According to DFT-r2SCAN, the (001) surface of low-temperature monoclinic BaBiO3 (P21/c) (ending in O over 2 Ba and, on the other side, ending in 2 O over 2 Bi) has an avg. surface energy γs of 0.78 J m-2 and a directionally averaged mean tensile surface stress f of 1.1 N/m.